RaBaOSe (P4/nmm)
functional: DFT-r2SCAN
unit cell volume: 247.2 Å³
number of formula units Z: 2

Ca2TaNbO4F2 (Pm)
functional: DFT-r2SCAN
cell volume V: 510.4 Å³
number of atoms in the cell: 40

SnGe3O8 (P3m1)
functional: MACE-MPA-0 (machine-learned potential)
unit cell volume: 280.2 Å³
number of formula units Z: 1

Eu (Im-3m)
functional: DFT-r2SCAN
unit-cell volume (2 atoms): 86.52 Å³

CdMnTeO6 (P312)
functional: r2SCAN+U
cell volume (Z = 1): 107.4 Å³

Os5Ir (Amm2)
functional: PET-OMat-S (machine-learned potential)
unit cell volume: 172.5 Å³
number of atoms in the cell: 12
volume per atom: 14.37 Å³

zinc blende CdS
functional: MS2
cell volume V (Z = 4): 203.2 Å³
volume per atom: 25.40 Å³

CoPdO4 (Imm2)
functional: r2SCAN+U
unit cell volume (24 atoms): 238.8 Å³

Y3TaS7 (Cmcm)
functional: MACE-MPA-0 (machine-learned potential)
conventional cell volume (Z = 4): 1015 Å³

GdCr3Si2 (P6/mmm)
functional: DFT-r2SCAN
conventional cell volume: 100.4 Å³
number of formula units Z: 1

LaCuAl3 (I4mm)
functional: DFT-PBE
unit-cell volume (10 atoms): 198.0 Å³

Ca2HfO4 (I4/mmm)
functional: DFT (LDA)
cell volume: 190.2 Å³
number of formula units Z: 2
volume per atom: 13.59 Å³

LiHg2AlSe4 (I-4)
functional: DFT-PBEsol
unit cell volume (Z = 2): 407.6 Å³

PbPdO2 (Imma)
functional: DFT-r2SCAN
volume of the conventional unit cell: 243.5 Å³
number of atoms in the cell: 16
volume per atom: 15.22 Å³

Mn3Co3Ga2 (Pmmm)
functional: DFT-r2SCAN
volume of the conventional unit cell (Z = 1): 102.2 Å³
volume per atom: 12.78 Å³

Zr2RhGa2 (P4/mbm)
functional: DFT-r2SCAN
cell volume V: 176.2 Å³
number of formula units Z: 2

TlLaSe2 (R-3m)
functional: r2SCAN+rVV10
unit-cell volume (hexagonal axes): 380.3 Å³
number of formula units Z: 3

α-Mg3Bi2 (P-3m1)
functional: OFR2
cell volume V (Z = 1): 135.7 Å³

RuPtNiAl3 (P4mm)
functional: DFT (LDA)
cell volume V (Z = 1): 77.01 Å³

C16H22Br6F2N2Sn (P-1)
functional: DFT (LDA)
unit-cell volume (Z = 1): 556.6 Å³

Al5PAs4 (R3m)
functional: PET-MAD-S 1.6 (machine-learned potential)
unit cell volume (hexagonal axes): 672.9 Å³
number of atoms in the cell: 30
volume per atom: 22.43 Å³

Ba2SbSe3 (Immm)
functional: r2SCAN+rVV10
conventional cell volume (12 atoms): 390.4 Å³
volume per atom: 32.53 Å³

K2TeSe3 (P21/c)
functional: r2SCAN+rVV10
volume of the unit cell: 827.3 Å³
number of formula units Z: 4
volume per atom: 34.47 Å³

MgAl2GeN4 (Pmn21)
functional: DFT-HSE06
unit-cell volume (Z = 2): 176.2 Å³